Simulation summary

tetragonal AlBe2CuFe2 (#123) (double counting: fixed, bands: r2scan, kelvin: 600) was studied in r2SCAN+DMFT at 600 K with a fixed double counting, where its magnetic ions' share of the states at the poorer edge of the gap by DMFT, taken as 0 if there is no gap or a wide band sets it equals 0.00 %.